Simulation summary

compound & symmetry & method & remark & result \\
\hline
LiRh2Ga & Fm-3m & r2SCAN meta-GGA & - & free-carrier plasma frequency 7.56 eV; square root of the mean-square Fermi velocity 7.69 ×10⁵ m/s; λ × ρ0 6.92 ×10⁻¹⁶ Ω m² \\
Na2AuSb & Cmcm, no. 63 & r²SCAN+rVV10 & - & energy separation between the two highest valence bands 0.13 eV \\
Zr2ON2 & P1, no. 1 & r2SCAN meta-GGA & - & powder SHG coefficient 12.2 pm/V; maximum second-order NLO coefficient d for co-polarized fundamental and SH waves 18.0 pm/V; Miller's rule coefficient Δ 0.055 pm/V \\
Cs3Li2PuBr8 & P-3m1, no. 164 & r²SCAN+U & - & energy above the convex hull 61 meV per atom; crystallographic density Dx 3.98 g/cm3 \\
Cd4SeS3 & R3m, no. 160 & r2SCAN meta-GGA & - & crystallographic density Dx 4.95 g/cm3; decomposition energy ΔEd (compound minus competing phases) 8 meV per atom; cohesive energy per atom 2.75 eV atom⁻¹ \\
MgSnGeCl6 & P42nm, no. 102 & r²SCAN+rVV10 & - & electric field gradient Vzz at Mg 0.36 ×10²¹ V/m²; asymmetry parameter of the electric field gradient at Mg 0.98; magnitude of e²qQ/h at the Mg site 1.72 MHz; highest pure quadrupole resonance frequency of magnesium 0.456 MHz; electric field gradient Vzz at Sn -2.66 ×10²¹ V/m²; asymmetry parameter of the electric field gradient at Sn 0.80 \\
Nb2NiSi2 & C2/m, no. 12 & r2SCAN meta-GGA & metallic, and in good metals electrons carry most of the heat & bulk-to-shear modulus ratio 1.86; longitudinal speed of sound 7.21 km s⁻¹; transverse speed of sound 4.04 km s⁻¹; Debye-averaged speed of sound 4.49 km s⁻¹; θD 553 K; amorphous limit of the lattice thermal conductivity 1.5 W/(m·K) \\
La2CuS4 & P21/m, no. 11 & r2SCAN meta-GGA & - & reflectivity (450 nm) 25 %; reflectivity (550 nm) 25 %; reflectivity (633 nm) 22 %; reflectivity (650 nm) 22 % \\